MgZn2(AsO4)2 [P2_1/c], free holes; r2SCAN with spin–orbit coupling; maximum S²σ/τ at 300 K 15 ×10¹⁰ W/(m K² s); maximum S²σ/τ at 600 K 16 ×10¹⁰ W/(m K² s); maximum S²σ/τ at 900 K 15 ×10¹⁰ W/(m K² s)
Ba2OsH6 [Fm-3m], free holes; r2SCAN with spin–orbit coupling; maximum S²σ/τ at 300 K 6.7 ×10¹⁰ W/(m K² s); maximum S²σ/τ at 600 K 11 ×10¹⁰ W/(m K² s); maximum S²σ/τ at 900 K 11 ×10¹⁰ W/(m K² s)
Ag2CO3 [P2_1/m], electrons in the conduction band; r2SCAN with spin–orbit coupling (remark: The undoped crystal's own electrons and holes change the coefficient by 10 μV/K or more up to 10¹⁹ per cm³ at 900 K, and the second set's often at heavier doping and lower temperature too. Those values hang on the gap, and on giving electrons and holes the same relaxation time. r2SCAN usually makes a gap too narrow. HSE06 gives these bands a gap of 1.87 eV); maximum S²σ/τ at 600 K 13 ×10¹⁰ W/(m K² s); maximum S²σ/τ at 900 K 24 ×10¹⁰ W/(m K² s)
BaCuScSe3 [Cmcm], free holes; r2SCAN with spin–orbit coupling (remark: The undoped crystal's own electrons and holes change the coefficient by 10 μV/K or more up to 10¹⁸ per cm³ at 900 K, and the second set's often at heavier doping and lower temperature too. Those values hang on the gap, and on giving electrons and holes the same relaxation time. r2SCAN usually makes a gap too narrow. HSE06 gives these bands a gap of 1.37 eV); maximum S²σ/τ at 300 K 5.0 ×10¹⁰ W/(m K² s); maximum S²σ/τ at 600 K 15 ×10¹⁰ W/(m K² s); maximum S²σ/τ at 900 K 25 ×10¹⁰ W/(m K² s)
YCu4In [F-43m], electrons in the conduction band; r2SCAN with spin–orbit coupling (remark: The undoped crystal's own electrons and holes change the coefficient by 10 μV/K or more up to 10²⁰ per cm³ at 300 K, up to 10²⁰ at 600 K and up to 10²⁰ at 900 K, and the second set's often at heavier doping and lower temperature too. Those values, of which some even have their sign reversed, hang on the overlap, and on giving electrons and holes the same relaxation time. r2SCAN can close a real gap. HSE06 gives these bands no gap); maximum S²σ/τ at 300 K 8.7 ×10¹⁰ W/(m K² s); maximum S²σ/τ at 600 K 30 ×10¹⁰ W/(m K² s); maximum S²σ/τ at 900 K 57 ×10¹⁰ W/(m K² s)
YInS2 [R3m], electrons in the conduction band; r2SCAN with spin–orbit coupling (remark: The undoped crystal's own electrons and holes change the coefficient by 10 μV/K or more up to 10¹⁸ per cm³ at 900 K, and the second set's often at heavier doping and lower temperature too. Those values hang on the gap, and on giving electrons and holes the same relaxation time. r2SCAN usually makes a gap too narrow. HSE06 gives these bands a gap of 1.46 eV); (S²σ/τ)_max at T = 300 K subject to abs(S) ≥ 100 μV/K 20 ×10¹⁰ W/(m K² s)
Ca3P4 [Fdd2], holes; HSE06 with spin–orbit coupling; maximum S²σ/τ at 300 K 15 ×10¹⁰ W/(m K² s); maximum S²σ/τ at 600 K 25 ×10¹⁰ W/(m K² s); maximum S²σ/τ at 900 K 34 ×10¹⁰ W/(m K² s)
BiGaZrO5 [C2/c], holes; r2SCAN with spin–orbit coupling; (S²σ/τ)_max at T = 300 K subject to abs(S) ≥ 100 μV/K 5.7 ×10¹⁰ W/(m K² s)
RbGaH2AsO4F3 [C2/c], holes; HSE06 with spin–orbit coupling (remark: The holes are so heavy that they may hop rather than move in bands, which the calculation assumes); maximum S²σ/τ at 300 K 5.9 ×10¹⁰ W/(m K² s); maximum S²σ/τ at 600 K 6.1 ×10¹⁰ W/(m K² s); maximum S²σ/τ at 900 K 5.9 ×10¹⁰ W/(m K² s)
TlPbI3 [Cmcm], electrons in the conduction band; r2SCAN with spin–orbit coupling; maximum S²σ/τ at 300 K 6.3 ×10¹⁰ W/(m K² s); maximum S²σ/τ at 600 K 13 ×10¹⁰ W/(m K² s); maximum S²σ/τ at 900 K 19 ×10¹⁰ W/(m K² s)
La2SiO4(CN2) [P2_1/c], electrons in the conduction band; r2SCAN with spin–orbit coupling (remark: The electrons are so heavy that they may hop rather than move in bands, which the calculation assumes); maximum S²σ/τ at 300 K 2.3 ×10¹⁰ W/(m K² s); maximum S²σ/τ at 600 K 1.9 ×10¹⁰ W/(m K² s); maximum S²σ/τ at 900 K 1.5 ×10¹⁰ W/(m K² s)
La4N2Te2Se [C2/m], free holes; HSE06 with spin–orbit coupling; maximum S²σ/τ at 300 K 7.5 ×10¹⁰ W/(m K² s); maximum S²σ/τ at 600 K 20 ×10¹⁰ W/(m K² s); maximum S²σ/τ at 900 K 30 ×10¹⁰ W/(m K² s)